compound, space group, case, theory, E_vac − E_CBM [eV]
full-Heusler CrGeRu₂ (111), -, "half a plane of Ru termination above Cr, from the bulk band edges", r2SCAN, 3.71
monoclinic Bi₂O₄Sr (201), "C2/m, No. 12", "Bi termination above O, from the bulk band edges", r2SCAN+rVV10, 1.67